Simulation summary

Na2BrCl [P4/mmm]; GGA-PBEsol; volume 24.0 Å³/atom